DFT results

We ran r2SCAN+U on Mn1 O6 Ti2 Zn1 [R3, #146] (remark: without LO-TO splitting) and found that its highest optical phonon frequency at Γ is 776 cm-1.

When RbCoScS3 [P21/m] is calculated with r2SCAN, the electron density-of-states effective mass is 5.5 m_0, the conduction band effective density of states Nc at 300 K is 3.2e+20 cm^-3, the energy of the next same-spin conduction band above the lowest conduction band is 0.00 eV, the hole mass is 1.1 m_0, the hole density-of-states effective mass is 2.2 m_0 and the Nv at 300 K is 8e+19 cm^-3.

When Ga on As's site in As4Se3 [Pnma] is calculated with r2SCAN+rVV10, against HSE06's band edges, the acceptor charge transition level referenced to the VBM is 1.38 eV and the deepest defect level measured from the nearest band edge is 0.66 eV.

We ran r2SCAN+rVV10 on C18H14ClNO2 [P21] and found that its Cl NQCC (absolute value) is 67.1 MHz and its highest-frequency Cl NQR line is 33.7 MHz.